Compound, Symmetry, Theory, Result
IrPdSi2, Pmc21, DFT-r2SCAN, unit cell volume (Z = 2) 116.4 Å³; volume per atom 14.55 Å³
NiFe, P-6m2, DFT-PBE, cell volume (2 atoms) 22.60 Å³
sodium bismuth tin oxide Na3BiSnO5, C2/m, DFT-r2SCAN, volume of the unit cell (40 atoms) 542.0 Å³; volume per atom 13.55 Å³
lanthanum zirconium phosphide LaZrP2, R-3m, SG4, "conventional cell volume (hexagonal axes, Z = 3) 257.7 Å³"
intermetallic Sc2RuCu, Fm-3m, DFT-r2SCAN, unit cell volume 264.5 Å³; number of atoms in the cell 16; volume per atom 16.53 Å³
YCuOS, Pmm2, MACE-MPA-0 (machine-learned potential), conventional cell volume (Z = 1) 68.91 Å³
intermetallic Sc6PtAuIn4, I4/mmm, PET-MAD-S 1.6 (machine-learned potential), unit cell volume (24 atoms) 507.5 Å³
alpha-beryllium sulfate, -, DFT-PBEsol, volume of the unit cell (Z = 2) 142.3 Å³
intermetallic Co3Ga, P63/mmc, DFT-r2SCAN, unit cell volume 91.36 Å³; number of formula units Z 2
intermetallic Mn3Rh, Immm, DFT-r2SCAN, volume of the unit cell 112.2 Å³; number of atoms in the cell 8
HfPd2Au, I4/mmm, DFT-PBEsol, unit-cell volume (8 atoms) 129.2 Å³
cesium iron oxide Cs13Fe2O5, P321, DFT-r2SCAN, unit cell volume (Z = 1) 1363 Å³
indium sulfide, Pbcn, r²SCAN+rVV10, cell volume V 427.4 Å³; number of atoms in the cell 20
CsGeClI2, P4/mmm, DFT-r2SCAN, unit cell volume 189.5 Å³; number of atoms in the cell 5
SrCrZr2N4, Cmcm, DFT-r2SCAN, volume of the conventional unit cell 420.2 Å³; number of formula units Z 4
PtInPb, P4/nmm, DFT-PBEsol, volume of the unit cell 140.3 Å³; number of formula units Z 2